CuHgSeBr (space group Pmma), H_i defect / r2SCAN+rVV10 with HSE06 band edges / 0–0 transition energy for hole capture starting from charge state -1 1.26 eV / relaxation energy E_rel (hole capture, initial charge -1) 0.22 eV / average phonon energy ⟨ħω⟩ for hole trapping at a defect of charge -1 21 meV / lower bound on the HR factor for hole capture at charge -1 10.4 / classical barrier height Eb for nonradiative h⁺ capture at q = -1 1.21 eV / photoluminescence peak energy for radiative recombination of a valence-band hole with the defect in charge state -1 1.04 eV
Cs5InBr6 (space group C2/m) / r2SCAN with spin–orbit coupling / hole-band spin splitting 0.00 meV / coefficient α of the SOC-induced valence-band spin splitting 0.00 eV Å / magnitude of the conduction-band spin splitting 0.00 meV / CB spin-splitting coefficient α 0.00 eV Å
Ba3La (space group P-6m2) / r²SCAN / Vzz at the La nucleus 2.70 ×10²¹ V/m² / asymmetry parameter of the electric field gradient at La 0.00 / unsigned quadrupole coupling constant (QCC) of La 13.5 MHz / La NQR frequency ν_NQR (highest line) 2.88 MHz
Na3Sn2ClF6 (space group R-3c), Mg_Na defect, site multiplicity 6, Wyckoff letter b, coordinates 0, 0, 0 / r2SCAN with HSE06 band edges / number of unpaired spins in charge state +1 0.00 / number of unpaired spins in charge state 0 1 / number of unpaired spins in charge state -1 0.00